Simulation summary

PaCe4S10 (I4/m, tetragonal) | DFT-r2SCAN | E above hull: 18 meV atom⁻¹ | crystal binding energy relative to isolated atoms: 5.51 eV/atom | electronic DOS g(EF): 0.70 per eV per atom | γ_bare: 24.9 mJ/(mol K²) | crystallographic density Dx: 5.23 g cm⁻³ | ΔHf (incl. SOC): -2.060 eV/atom
Cu3K3P2 (R-3m, rhombohedral) | PET-OMAD-S (machine-learned potential) | entropy at 298.15 K: 309.92 J/(mol K)
Pb3Ru5 (Cmmm, orthorhombic) | PBEsol+DMFT | linear specific heat coefficient γ: 64.032 mJ/(mol K²)
ordered CuGaTe1.5Se0.5 (C2, monoclinic) | r2SCAN+rVV10 | CV,m at 50 K: 38.4 J/(mol K) | CV,m at 100 K: 70.8 J/(mol K) | CV,m at 200 K: 90.8 J/(mol K) | CV,m at 298 K: 95.6 J/(mol K) | CV,m at 600 K: 98.8 J/(mol K) | CV,m at 1000 K: 99.2 J/(mol K)
Be2CaP2 (P-3m1, trigonal) | PET-OMAD-S (machine-learned potential) | entropy at 298.15 K: 92.95 J/(mol K)
Sn2SrNa (Cmcm, orthorhombic) | DFT-r2SCAN | E above hull: 17 meV atom⁻¹ | crystal binding energy relative to isolated atoms: 2.87 eV/atom | electronic DOS g(EF): 0.28 per eV per atom | γ_bare: 2.68 mJ/(mol K²) | crystallographic density Dx: 4.46 g cm⁻³ | ΔHf (incl. SOC): -0.523 eV/atom
NiIr5 (P4/mmm, tetragonal) | PBEsol+DMFT | linear specific heat coefficient γ: 15.372 mJ/(mol K²)
B-type AlP3O9 | DFT-r2SCAN | entropy of lattice vibrations at 50 K: 10 J/(mol K) | entropy of lattice vibrations at 100 K: 36 J/(mol K) | entropy of lattice vibrations at 200 K: 105 J/(mol K) | entropy of lattice vibrations at 298 K: 172 J/(mol K) | entropy of lattice vibrations at 600 K: 334 J/(mol K) | entropy of lattice vibrations at 1000 K: 481 J/(mol K)
FeMg14Sb (P-6m2, hexagonal) | DFT-r2SCAN | E above hull: 117 meV atom⁻¹ | crystal binding energy relative to isolated atoms: 1.91 eV/atom | electronic DOS g(EF): 0.41 per eV per atom | γ_bare: 15.5 mJ/(mol K²) | crystallographic density Dx: 2.48 g cm⁻³ | ΔHf (incl. SOC): 0.036 eV/atom
BaPd2Pt2Ag (Imm2) | PBEsol+DMFT | linear specific heat coefficient γ: 5.814 mJ/(mol K²)
Al8AgY2 (P4/mmm, tetragonal) | DFT-r2SCAN | E above hull: 72 meV atom⁻¹ | crystal binding energy relative to isolated atoms: 3.91 eV/atom | electronic DOS g(EF): 0.34 per eV per atom | γ_bare: 8.8 mJ/(mol K²) | crystallographic density Dx: 3.98 g cm⁻³
Ca2Pt2Bi3 (C2/m) | r2SCAN+rVV10 | E above hull: 141 meV atom⁻¹ | crystal binding energy relative to isolated atoms: 4.08 eV/atom | electronic DOS g(EF): 0.48 per eV per atom | γ_bare: 7.98 mJ/(mol K²) | crystallographic density Dx: 10.27 g cm⁻³ | ΔHf (incl. SOC): -0.540 eV/atom
GaFeIrSc (F-43m, cubic) | PBEsol+DMFT | linear specific heat coefficient γ: 36.452 mJ/(mol K²)
Ti2Sc2O7 (C2/m, monoclinic) | r2SCAN, harmonic | ratio of the frequencies just above and just below the lowest phonon gap in r2SCAN (1 for a gapless spectrum): 1.02 | zero-point energy (r2SCAN): 72.0 meV atom⁻¹ | r²SCAN-calculated S_vib at 298 K: 194 J/(mol K)
Zr3AsP2 (P6_3/mmc, hexagonal) | DFT-r2SCAN | E above hull: 38 meV atom⁻¹ | crystal binding energy relative to isolated atoms: 5.93 eV/atom | electronic DOS g(EF): 0.48 per eV per atom | γ_bare: 6.78 mJ/(mol K²) | crystallographic density Dx: 5.93 g cm⁻³
amorphous indium-germanium-tellurium (12 at.% In, 11 at.% Ge and 77 at.% Te) | r2SCAN+rVV10 (remark: a learned potential made the glass) | vibrational entropy (300 K): 5.95 k_B per atom | zero-point energy: 18.0 meV atom⁻¹